Calculated properties

NaCl-type CsH
functional: GGA-PBEsol
electron effective mass: 0.43 m_e

CuFe(CO₃)₂ (P1̄)
functional: r²SCAN
mass density: 4.20 g/cm³
energy relative to competing phases: 7 meV atom⁻¹
atomization energy per atom: 5.40 eV per atom
Fermi-level density of states: 0.27 per eV per atom

Ba₃LaBi₂ (Cmcm)
functional: GGA-PBE
formation enthalpy: -0.77 eV per atom

YbMo₆S₈ (P1̄)
functional: r²SCAN
mass density: 5.57 g/cm³
energy relative to competing phases: 30 meV atom⁻¹
atomization energy per atom: 4.97 eV per atom
Fermi-level density of states: 0.35 per eV per atom